Reported measurements

Q: What volume of the conventional unit cell has been measured for LaMg2Ni9 (PuNi3 type, R-3m, hexagonal axes, Z = 3)?
A: 503.3 Å³, or 13.98 Å³ per atom.